Computed values

1. GeOS (space group R-3): r2SCAN M_tot per f.u. 0.00 Bohr magnetons
2. MnSbSe₄ (space group C2/m): r2SCAN+rVV10 M_tot per f.u. 0.00 Bohr magnetons
3. InTa₇O₁₉ (space group P6̄c2): HSE06 M_tot per f.u. 0.00 Bohr magnetons
4. Ni2PtPd (space group I4/mmm): PBE M_tot per f.u. 2.16 Bohr magnetons
5. FeNiB (space group P4/mbm): r2SCAN M_tot per f.u. 2.65 Bohr magnetons
6. BeAl₂TiO₆ (space group P2₁): r2SCAN M_tot per f.u. 0.00 Bohr magnetons
7. ScNiAs (space group Pnma): PBE M_tot per f.u. 0.00 Bohr magnetons
8. K2Al2Sb2O7 (space group P-3m1): r2SCAN M_tot per f.u. 0.00 Bohr magnetons
9. HgTe (space group C2/c): r2SCAN M_tot per f.u. 0.00 Bohr magnetons
10. CsCl-type CoSi: r2SCAN M_tot per f.u. 0.91 Bohr magnetons
11. VAg₃ (space group Pm3̄m): r2SCAN+rVV10 (remark: another spin order may be lower) M_tot per f.u. 3.78 Bohr magnetons
12. Pb₂PoTe (space group P4/mmm): r2SCAN+rVV10 M_tot per f.u. 0.00 Bohr magnetons